Simulation summary

| Formula | Space group | Method | Bulk elastic modulus [GPa] |
|---|---|---|---|
| Dy2Zn17 | R-3m | r2SCAN | 97 |
| tetragonal Au2 Ir1 Ru1 | I-4m2 | LDA | 272 |